DFT results

RhZr3Te3 [P6_3/m, no. 176] by a learned potential, quasi-harmonic to first order, at constant pressure, on a structure that the potential relaxed and DFT didn't → heat capacity at constant pressure at 300 K by a learned potential 169.4 J/(mol K)